Computed values

crystal  symmetry  theory  result
lithium orthoniobate  Pmn2₁, #31  DFT-PBE  unit-cell volume (Z = 2) 185.4 Å³
Dy2CuAu  Fm-3m  SCAN+rVV10  unit-cell volume 340.9 Å³; number of formula units Z 4
CaC8O4F4·4H2O  P21/m  r²SCAN+rVV10  unit-cell volume 531.3 Å³; number of formula units Z 2
spinel magnesium cobaltite  -  PBE+U  unit-cell volume (56 atoms) 542.1 Å³
InAlTe₃  Cc, #9  DFT-HSE06  unit-cell volume (20 atoms) 698.6 Å³
La₂YInN  P4/mmm, #123  DFT (LDA)  unit-cell volume (Z = 1) 119.8 Å³; volume per atom 23.96 Å³
CdZnSeS  R3m, #160  DFT (LDA)  unit-cell volume (hexagonal axes, 12 atoms) 274.7 Å³
VMoC₂  P4/mmm, #123  MACE-MPA-0 (machine-learned potential)  unit-cell volume (Z = 1) 39.09 Å³; volume per atom 9.772 Å³